Calculated properties

r2SCAN meta-GGA predicts that PbHg2CdF8 (lead mercury cadmium fluoride) in I-4m2, tetragonal has a density-of-states mass of conduction electrons of 1.9 m_0, a Nc at room temperature of 6.8e+19 per cm³, a splitting between the lowest and second-lowest conduction bands of 1.91 eV, a mh* of 3.6 m_0, a hole density-of-states effective mass of 6.4 m_0 and a Nv at room temperature of 4e+20 per cm³.
r2SCAN+rVV10 gives C9H20N2O4 in Cmc21, orthorhombic a density-of-states mass of conduction electrons of 10 m_0, a Nc at room temperature of 8.2e+20 per cm³, a splitting between the lowest and second-lowest conduction bands of 0.00 eV, a hole density-of-states effective mass of 34 m_0, a Nv at room temperature of 4.9e+21 per cm³ and an energy separation between the two highest valence bands of 0.00 eV.
r2SCAN+U+rVV10 predicts that BaCaMn2Cl8 in P-3 has a density-of-states mass of conduction electrons of 3.9 m_0, a Nc at room temperature of 1.9e+20 per cm³, a separation between the lowest conduction band and the next one of the same spin of 0.13 eV, a mh* of 19 m_0, a hole density-of-states effective mass of 16 m_0 and a Nv at room temperature of 1.6e+21 per cm³.
r2SCAN+rVV10 predicts that Na2Ca3I8 (sodium calcium iodide) in C2/m, monoclinic has a density-of-states mass of conduction electrons of 2.5 m_0, a Nc at room temperature of 1e+20 per cm³, a splitting between the lowest and second-lowest conduction bands of 0.05 eV, a mh* of 2.1 m_0, a hole density-of-states effective mass of 2.7 m_0 and a Nv at room temperature of 1.1e+20 per cm³.